When N on S's site in rock-salt BaS [Fm-3m] is calculated with r2SCAN+rVV10 with HSE06 band edges (remark: further charges may be stable), the (2+/0) transition level above the valence band is 0.99 eV, the (2+/0) transition level below the conduction band is 2.13 eV, the (0/-) acceptor level above the valence band is 2.09 eV and the (0/-) acceptor level below the conduction band is 1.03 eV.

When Mg-site Li in ordered Mg0.25Cd0.75Te [P-43m, cubic] is calculated with r2SCAN+rVV10 with HSE06 band edges (remark: further charges may be stable), the (0/-) acceptor level above the valence band is 0.13 eV and the (0/-) acceptor level below the conduction band is 1.87 eV.

When Sr-site Ce in CuSr2O2Br [R-3m, rhombohedral] is calculated with DD-RSH-CAM (remark: further charges may be stable), the (2+/+) double donor level above the valence band is 0.80 eV, the (2+/+) double donor level below the conduction band is 4.71 eV, the (+/0) donor level above the valence band is 4.42 eV and the (+/0) donor level below the conduction band is 1.10 eV.

We ran r2SCAN with HSE06 band edges on F on O's site in scheelite-type BaWO4 [I41/a] and found that its (+/0) donor level above the valence band is 4.27 eV, its (+/0) donor level below the conduction band is 2.04 eV, its (0/-) acceptor level above the valence band is 4.96 eV and its (0/-) acceptor level below the conduction band is 1.36 eV.

When a H interstitial defect in Hf3O3N2 [Cm, monoclinic] is calculated with r2SCAN with HSE06 band edges (remark: further charges may be stable), the (+/-) transition level above the valence band is 2.72 eV and the (+/-) transition level below the conduction band is 1.83 eV.

We ran DD-RSH-CAM on an O vacancy defect in barium orthogermanate [P21/c, monoclinic] (site 4e at 0.15 0.18 0.14) and found that its (2+/0) transition level above the valence band is 4.17 eV and its (2+/0) transition level below the conduction band is 3.39 eV.

When a pair made of Hf-site Sc and O-site F in hafnium dioxide [Pca21, orthorhombic] is calculated with HSE06, the (+/0) donor level above the valence band is 0.49 eV, the (+/0) donor level below the conduction band is 5.60 eV, the (0/2-) transition level above the valence band is 5.64 eV and the (0/2-) transition level below the conduction band is 0.44 eV.

We ran PBE0 on a pair made of Ga-site Ti and Ga-site Hf in monoclinic gallia and found that its (2+/+) double donor level above the valence band is 3.52 eV.